Calculated properties

formula; space group; system; functional; remark; result
lanthanum copper antimonide (La3Cu3Sb4); I-43d, No. 220; native Cu interstitial; HSE06; -; "(0/+) thermodynamic transition level above the valence band edge 0.54 eV; (0/+) thermodynamic transition level below the conduction band edge 0.00 eV"
CdZn3S4; P-43m; Li on Zn's site; r2SCAN with HSE06 band edges; further charges may be stable; "(−/0) thermodynamic transition level above the valence band edge 0.26 eV; (−/0) thermodynamic transition level below the conduction band edge 2.68 eV"
barium strontium arsenide (BaSr2As2); P-3m1, No. 164; native As interstitial; HSE06; further charges may be stable; "(3−/−) thermodynamic transition level above the valence band edge 1.64 eV; (3−/−) thermodynamic transition level below the conduction band edge 0.38 eV"
copper indium titanium telluride (Cu3InTiTe4); P21/m, No. 11; vacant Ti site; r2SCAN+rVV10 with HSE06 band edges; "further charges may be stable; By its imaginary polar vibration the perfect crystal would distort at 0 K, and these numbers are for the undistorted form"; "(2−/0) thermodynamic transition level above the valence band edge 0.30 eV; (2−/0) thermodynamic transition level below the conduction band edge 0.65 eV; (4−/2−) thermodynamic transition level above the valence band edge 0.74 eV; (4−/2−) thermodynamic transition level below the conduction band edge 0.21 eV"